Simulation summary

[r²SCAN] Ta2WFe (P4/mmm) (remark: metallic, and in good metals electrons carry most of the heat): Pugh's ratio B/G = 2.84, longitudinal acoustic velocity = 4.55 km s⁻¹, sound velocity vT (shear mode) = 2.23 km s⁻¹, average elastic wave velocity vm = 2.50 km s⁻¹, ΘD = 297 K, minimum lattice thermal conductivity κ_min = 0.80 W/m·K
[r²SCAN] Sm3Co3Ga (Cmcm) (remark: metallic, and in good metals electrons carry most of the heat): Pugh's ratio B/G = 3.35, longitudinal acoustic velocity = 3.53 km s⁻¹, sound velocity vT (shear mode) = 1.63 km s⁻¹, average elastic wave velocity vm = 1.84 km s⁻¹, ΘD = 201 K, minimum lattice thermal conductivity κ_min = 0.51 W/m·K